Calculated properties

r²SCAN run on AcBiTiO6 in P-31c, trigonal finished: electric field gradient V_zz at Ti = 0.17 ×10²¹ V/m², EFG asymmetry parameter η at the Ti site = 0.00, magnitude of the Ti quadrupole coupling constant = 1.01 MHz, highest-frequency Ti NQR line = 0.217 MHz, electric field gradient V_zz at O = 7.34 ×10²¹ V/m², EFG asymmetry parameter η at the O site = 0.26
r²SCAN with HSE06 band edges run on ferroelectric orthorhombic hafnium(IV) oxide, lithium in an interstitial position (remark: further charges may be stable) finished: ε(+1/0) − E_v = 5.19 eV, donor ionization energy (+1/0) = 0.89 eV
r²SCAN run on Tb6Co2Ga in Immm, orthorhombic finished: distance between nearest cobalt atoms = 2.20 Å, NN Tb–Co separation = 2.71 Å, NN Tb–Ga separation = 3.01 Å
r²SCAN+U run on Fe11O12 in P-1, triclinic finished: mean Bader charge on iron atoms = 1.51 e, mean Bader charge on oxygen atoms = -1.39 e
r²SCAN+rVV10 run on Rb4Ce3BiS8 in R-3m, rhombohedral finished: VBM offset between the two spin channels = 0.03 eV, conduction band edge splitting ΔE_c between spin channels = 0.07 eV
r²SCAN run on ordered Ta2Sn0.5Ge0.5C in P-6m2, hexagonal finished: unscreened free-electron (Drude) plasma energy = 4.77 eV, lowest of the three principal unscreened plasma energies = 3.73 eV, lowest-energy plasmon = 20.98 eV, quasi-static Q_LSPR (−ε_1/ε_2) at 633 nm = 0.05, α_s (opaque sample) = 41 %, visible transmittance T_vis at a film thickness of 10 nm = 25 %
r²SCAN with HSE06 band edges run on Ti2Ir2BiAs in Pm, monoclinic, oxygen at the arsenic position, 1b lattice site, (x, y, z) = (0.12, 0.5, 0.88), growth limit where this defect forms most easily (remark: further charges may be stable) finished: E_f(q = 0, E_F = E_VBM) = 5.89 eV, E_f(q = -1, E_F = E_VBM) = 6.07 eV, E_f(q = -2, E_F = E_VBM) = 6.89 eV, E_f(q = -3, E_F = E_VBM) = 7.74 eV
r²SCAN+rVV10 run on BaCa3Se4 in P63/mmc, at 300 K finished: single-grain lattice thermal conductivity κ_l (a axis, 100 nm grain) = 3.9 W m-1 K-1, phonon thermal conductivity in the b direction inside one 100 nm grain = 3.9 W m-1 K-1, c-axis lattice thermal conductivity of a single 100 nm grain = 2.7 W m-1 K-1